{"compound": "tetragonal intermetallic CsLi2BaPt2", "space_group": "P4/nmm, #129", "method": "r²SCAN+rVV10", "cell volume V (Z = 2) [Å³]": 300.7}
{"compound": "monoclinic Eu2(CN2)Br2", "space_group": "C2/m, #12", "method": "r2SCAN", "cell volume [Å³]": 312.6, "number of formula units Z": 2, "volume per atom [Å³]": 22.33}
{"compound": "LuBi2O4I", "space_group": "P4/mmm", "method": "LDA", "cell volume V (Z = 1) [Å³]": 136.9}
{"compound": "spinel CuCr2Se4", "method": "PBE", "cell volume V [Å³]": 1124, "number of atoms in the cell": 56}
{"compound": "Co3Ge2Se2", "space_group": "R-3m", "method": "WC", "unit cell volume (hexagonal axes, 21 atoms) [Å³]": 308.3}
{"compound": "monoclinic magnesium boride (Mg2B)", "space_group": "C2/m, #12", "method": "rMS-RPBEl", "unit-cell volume (12 atoms) [Å³]": 195.7}
{"compound": "tetragonal Mg2Ni4SiO8", "space_group": "I4/mmm, #139", "method": "r²SCAN+U", "unit-cell volume (30 atoms) [Å³]": 284.4, "volume per atom [Å³]": 9.480}
{"compound": "monoclinic calcium gold nitride (Ca6AuN)", "space_group": "C2/m, #12", "method": "r²SCAN+rVV10", "volume of the unit cell (16 atoms) [Å³]": 493.6}
{"compound": "K2Li2SSe", "space_group": "P4mm", "method": "CAM-B3LYP", "cell volume [Å³]": 137.0, "number of formula units Z": 1}
{"compound": "AuAg8", "space_group": "I4/mmm", "method": "GFN1-xTB (tight binding)", "cell volume V [Å³]": 342.1, "number of formula units Z": 2}
{"compound": "tetragonal K4InIBr4", "space_group": "I4/m, #87", "method": "PET-MAD-S 1.6+D3(BJ) (machine-learned potential)", "unit-cell volume [Å³]": 736.0, "number of atoms in the cell": 20}
{"compound": "orthorhombic yttrium iridium tungsten oxide (YIrWO6)", "space_group": "Pna21, #33", "method": "r2SCAN", "volume of the conventional unit cell (36 atoms) [Å³]": 426.2, "volume per atom [Å³]": 11.84}
{"compound": "rhombohedral intermetallic Mn2Fe3Ni3", "space_group": "R3m, #160", "method": "r2SCAN", "cell volume V (hexagonal axes, 24 atoms) [Å³]": 288.2}
{"compound": "rhombohedral Cd2SeTe", "space_group": "R3m, #160", "method": "LDA", "unit cell volume (hexagonal axes) [Å³]": 361.9, "number of formula units Z": 3, "volume per atom [Å³]": 30.16}
{"compound": "tetragonal titanium iridium oxide (TiIrO4)", "space_group": "I41md, #109", "method": "r2SCAN", "cell volume V [Å³]": 254.3, "number of formula units Z": 4}
{"compound": "cubic intermetallic VPd3", "space_group": "Pm-3m, #221", "method": "r2SCAN", "cell volume V (4 atoms) [Å³]": 58.24}